Simulation summary

Compound  Space group  Theory  Result
ZnAu3Th2  Imm2, no. 44  r2SCAN  cell volume (12 atoms) 267.7 Å³
CaSr3HF7  Amm2, no. 38  SevenNet-0 (machine-learned potential)  cell volume 387.5 Å³; number of formula units Z 2
bct In  -  optB88-vdW  cell volume 56.70 Å³; number of atoms in the cell 2
La2AsTe  P4/mmm  HSE06  cell volume (4 atoms) 126.1 Å³
ordered Ge0.5Si0.5O2  Pc, no. 7  SevenNet-l3i5 (machine-learned potential)  cell volume (12 atoms) 189.4 Å³
ordered ZnS0.25Se0.5Te0.25  P3m1, no. 156  r2SCAN  cell volume 186.7 Å³; number of atoms in the cell 8
InTi6Sb2  P-62m, no. 189  PBEsol  cell volume (Z = 1) 165.9 Å³
CdZn2Pt6Rh3  C2/m, no. 12  vdW-DF2  cell volume (24 atoms) 401.8 Å³